Simulation summary

At the r2SCAN level, TiNi2Al5 (I4/mmm) shows an energy above the convex hull of 4 meV/atom, an energy of cohesion of 4.57 eV/atom, a total density of states (TDOS) at EF of 0.29 per eV per atom, a bare Sommerfeld coefficient of 5.44 mJ/(mol K²) and a crystallographic density Dx of 4.56 g/cm3. According to r2SCAN+rVV10, SnY2As (R-3m, No. 166) has an energy above the convex hull of 92 meV/atom, an energy of cohesion of 5.07 eV/atom, a total density of states (TDOS) at EF of 0.32 per eV per atom, a bare Sommerfeld coefficient of 3.00 mJ/(mol K²), a crystallographic density Dx of 5.76 g/cm3 and a spin-orbit-corrected formation energy per atom of -1.272 eV/atom. At the r2SCAN level, Ag2In4Ga (C2/m) shows an energy above the convex hull of 39 meV/atom, an energy of cohesion of 2.61 eV/atom, a total density of states (TDOS) at EF of 0.37 per eV per atom, a bare Sommerfeld coefficient of 6.16 mJ/(mol K²) and a crystallographic density Dx of 7.79 g/cm3. At the r2SCAN level, TiTe (Pnma) shows an energy above the convex hull of 42 meV/atom, an energy of cohesion of 4.26 eV/atom, a total density of states (TDOS) at EF of 0.54 per eV per atom, a bare Sommerfeld coefficient of 2.56 mJ/(mol K²), a crystallographic density Dx of 6.48 g/cm3 and a spin-orbit-corrected formation energy per atom of -0.769 eV/atom. According to r2SCAN, NbTa2B4 (Immm, No. 71) has an energy above the convex hull of 0.0 meV/atom, an energy of cohesion of 7.57 eV/atom, a total density of states (TDOS) at EF of 0.25 per eV per atom, a bare Sommerfeld coefficient of 4.13 mJ/(mol K²), a crystallographic density Dx of 11.41 g/cm3 and a spin-orbit-corrected formation energy per atom of -0.845 eV/atom. At the r2SCAN level, TaRh2Pd (P4/mmm) shows an energy above the convex hull of 32 meV/atom, an energy of cohesion of 6.30 eV/atom, a total density of states (TDOS) at EF of 0.80 per eV per atom, a bare Sommerfeld coefficient of 7.60 mJ/(mol K²), a crystallographic density Dx of 13.96 g/cm3 and a spin-orbit-corrected formation energy per atom of -0.562 eV/atom. At the r2SCAN level, Sn7Ag2Ba3 (Cmmm, No. 65) shows an energy above the convex hull of 86 meV/atom, an energy of cohesion of 3.34 eV/atom, a total density of states (TDOS) at EF of 0.43 per eV per atom, a bare Sommerfeld coefficient of 12.1 mJ/(mol K²), a crystallographic density Dx of 6.67 g/cm3 and a spin-orbit-corrected formation energy per atom of -0.451 eV/atom. According to r2SCAN, ordered Ba0.5Ca0.5CuAs (P-3m1, No. 164) has an energy above the convex hull of 3 meV/atom, an energy of cohesion of 3.86 eV/atom, a total density of states (TDOS) at EF of 0.07 per eV per atom, a bare Sommerfeld coefficient of 0.51 mJ/(mol K²) and a crystallographic density Dx of 5.64 g/cm3. At the r2SCAN+U+rVV10 level, CuRuI6 (C2/m) shows an energy above the convex hull of 85 meV/atom, a total density of states (TDOS) at EF of 0.73 per eV per atom, a bare Sommerfeld coefficient of 13.76 mJ/(mol K²), a crystallographic density Dx of 5.97 g/cm3 and a spin-orbit-corrected formation energy per atom of -0.093 eV/atom. According to r2SCAN, HfMg4Sc (P4/mmm, No. 123) has an energy above the convex hull of 50 meV/atom, an energy of cohesion of 2.85 eV/atom, a total density of states (TDOS) at EF of 0.55 per eV per atom, a bare Sommerfeld coefficient of 7.80 mJ/(mol K²), a crystallographic density Dx of 3.98 g/cm3 and a spin-orbit-corrected formation energy per atom of 0.027 eV/atom. According to r2SCAN, FeHoC2 (Amm2, No. 38) has an energy above the convex hull of 25 meV/atom, a total density of states (TDOS) at EF of 0.38 per eV per atom, a bare Sommerfeld coefficient of 3.60 mJ/(mol K²), a crystallographic density Dx of 8.40 g/cm3 and a net magnetisation without the 4f contribution of 0.00 μB per formula unit. At the r2SCAN level, Co6FeMn (Amm2, No. 38) shows an energy above the convex hull of 10 meV/atom, an energy of cohesion of 4.64 eV/atom, a total density of states (TDOS) at EF of 0.70 per eV per atom, a bare Sommerfeld coefficient of 13.20 mJ/(mol K²) and a crystallographic density Dx of 8.49 g/cm3. According to r2SCAN+rVV10, ordered Ba1.5Sr0.5Pd (C2/m, No. 12) has an energy above the convex hull of 15 meV/atom, an energy of cohesion of 3.33 eV/atom, a total density of states (TDOS) at EF of 0.44 per eV per atom, a bare Sommerfeld coefficient of 3.12 mJ/(mol K²) and a crystallographic density Dx of 4.58 g/cm3. According to r2SCAN, V12Si3As (Pmmm) has an energy above the convex hull of 1 meV/atom, an energy of cohesion of 5.08 eV/atom, a total density of states (TDOS) at EF of 1.20 per eV per atom, a bare Sommerfeld coefficient of 45.3 mJ/(mol K²) and a crystallographic density Dx of 6.22 g/cm3. At the r2SCAN level, Ti2MoMn (P4/mmm) shows an energy above the convex hull of 28 meV/atom, an energy of cohesion of 4.65 eV/atom, a total density of states (TDOS) at EF of 1.24 per eV per atom, a bare Sommerfeld coefficient of 11.64 mJ/(mol K²) and a crystallographic density Dx of 6.53 g/cm3. According to r2SCAN, Ni7Y3B2 (P6_3/mmc, No. 194) has an energy above the convex hull of 0.0 meV/atom, an energy of cohesion of 5.25 eV/atom, a total density of states (TDOS) at EF of 0.49 per eV per atom, a bare Sommerfeld coefficient of 14.0 mJ/(mol K²) and a crystallographic density Dx of 7.38 g/cm3. According to r2SCAN, In2Pd9Te (P4/mmm, No. 123) has an energy above the convex hull of 39 meV/atom, an energy of cohesion of 4.06 eV/atom, a total density of states (TDOS) at EF of 0.48 per eV per atom, a bare Sommerfeld coefficient of 13.7 mJ/(mol K²), a crystallographic density Dx of 11.25 g/cm3 and a spin-orbit-corrected formation energy per atom of -0.391 eV/atom. According to r2SCAN, Mg2ZnIn (P4/mmm) has an energy above the convex hull of 55 meV/atom, an energy of cohesion of 1.91 eV/atom, a total density of states (TDOS) at EF of 0.34 per eV per atom, a bare Sommerfeld coefficient of 3.24 mJ/(mol K²) and a crystallographic density Dx of 4.72 g/cm3. According to r2SCAN, AlCr2V2 (R-3m, No. 166) has an energy above the convex hull of 82 meV/atom, an energy of cohesion of 4.09 eV/atom, a total density of states (TDOS) at EF of 1.00 per eV per atom, a bare Sommerfeld coefficient of 11.80 mJ/(mol K²) and a crystallographic density Dx of 5.73 g/cm3. At the r2SCAN level, Ag6SeF5 (C2/m, No. 12) shows an energy above the convex hull of 24 meV/atom, an energy of cohesion of 3.01 eV/atom, a total density of states (TDOS) at EF of 0.52 per eV per atom, a bare Sommerfeld coefficient of 14.6 mJ/(mol K²) and a crystallographic density Dx of 7.41 g/cm3. As measured, Ti3Sn (P63/mmc) has a density of 6 g/cm³. According to r2SCAN, Ti3Sn (Pm-3m) has an energy above the convex hull of 41 meV/atom, an energy of cohesion of 4.63 eV/atom, a total density of states (TDOS) at EF of 0.84 per eV per atom, a bare Sommerfeld coefficient of 7.88 mJ/(mol K²), a crystallographic density Dx of 5.91 g/cm3 and a spin-orbit-corrected formation energy per atom of -0.303 eV/atom. According to r2SCAN, Ga3Cu4Sr2Ge (P-4m2, No. 115) has an energy above the convex hull of 77 meV/atom, an energy of cohesion of 3.47 eV/atom, a total density of states (TDOS) at EF of 0.41 per eV per atom, a bare Sommerfeld coefficient of 9.6 mJ/(mol K²) and a crystallographic density Dx of 6.31 g/cm3. According to r2SCAN, V2CoAg2Se6 (C2/m, No. 12) has an energy above the convex hull of 58 meV/atom, an energy of cohesion of 3.71 eV/atom, a total density of states (TDOS) at EF of 0.04 per eV per atom, a bare Sommerfeld coefficient of 1.1 mJ/(mol K²) and a crystallographic density Dx of 5.77 g/cm3. At the r2SCAN level, Ir6Zr2B (P4/mmm, No. 123) shows an energy above the convex hull of 93 meV/atom, an energy of cohesion of 7.50 eV/atom, a total density of states (TDOS) at EF of 0.37 per eV per atom, a bare Sommerfeld coefficient of 7.92 mJ/(mol K²), a crystallographic density Dx of 16.85 g/cm3 and a spin-orbit-corrected formation energy per atom of -0.767 eV/atom. At the r2SCAN level, Co5Fe (Cmmm, No. 65) shows an energy above the convex hull of 3 meV/atom, an energy of cohesion of 4.79 eV/atom, a total density of states (TDOS) at EF of 0.74 per eV per atom, a bare Sommerfeld coefficient of 10.38 mJ/(mol K²) and a crystallographic density Dx of 8.73 g/cm3. According to r2SCAN, GaCr3 (P4/mmm, No. 123) has an energy above the convex hull of 33 meV/atom, an energy of cohesion of 3.36 eV/atom, a total density of states (TDOS) at EF of 0.14 per eV per atom, a bare Sommerfeld coefficient of 1.32 mJ/(mol K²) and a crystallographic density Dx of 6.90 g/cm3. According to r2SCAN, Sn4RuBa (I4/mcm, No. 140) has an energy above the convex hull of 101 meV/atom, an energy of cohesion of 3.89 eV/atom, a total density of states (TDOS) at EF of 0.24 per eV per atom, a bare Sommerfeld coefficient of 3.30 mJ/(mol K²), a crystallographic density Dx of 6.89 g/cm3 and a spin-orbit-corrected formation energy per atom of -0.326 eV/atom. At the r2SCAN+U level, NiZnBi2O6 (P2_1/c, No. 14) shows an energy above the convex hull of 89 meV/atom, a total density of states (TDOS) at EF of 0.08 per eV per atom, a bare Sommerfeld coefficient of 1.9 mJ/(mol K²), a crystallographic density Dx of 8.91 g/cm3 and a spin-orbit-corrected formation energy per atom of -1.125 eV/atom. According to r2SCAN, CsCl-type InLa (Pm-3m, No. 221) has an energy above the convex hull of 19 meV/atom, an energy of cohesion of 3.81 eV/atom, a total density of states (TDOS) at EF of 0.42 per eV per atom, a bare Sommerfeld coefficient of 2.00 mJ/(mol K²) and a crystallographic density Dx of 6.80 g/cm3. At the r2SCAN level, FeV3 (Fm-3m, No. 225) shows an energy above the convex hull of 23 meV/atom, an energy of cohesion of 4.73 eV/atom, a total density of states (TDOS) at EF of 0.66 per eV per atom, a bare Sommerfeld coefficient of 6.20 mJ/(mol K²) and a crystallographic density Dx of 6.89 g/cm3. At the r2SCAN level, SnGa3Pt4Ca2 (P-4m2, No. 115) shows an energy above the convex hull of 25 meV/atom, an energy of cohesion of 4.77 eV/atom, a total density of states (TDOS) at EF of 0.44 per eV per atom, a bare Sommerfeld coefficient of 10.5 mJ/(mol K²), a crystallographic density Dx of 10.2 g/cm3 and a spin-orbit-corrected formation energy per atom of -0.878 eV/atom. According to r2SCAN, Au9Pd4Mg11 (Cmmm, No. 65) has an energy above the convex hull of 43 meV/atom, an energy of cohesion of 3.34 eV/atom, a total density of states (TDOS) at EF of 0.30 per eV per atom, a bare Sommerfeld coefficient of 17.0 mJ/(mol K²), a crystallographic density Dx of 9.96 g/cm3 and a spin-orbit-corrected formation energy per atom of -0.591 eV/atom.